Computed values

With r2SCAN, we obtain for VFeGa (space group I4mm) a volume of the unit cell of 77.58 Å³ and a number of formula units Z of 2. With r2SCAN, we obtain for Pb4S3Te (space group R-3m) a volume of the unit cell (hexagonal axes) of 684.7 Å³ and a number of atoms in the cell of 24.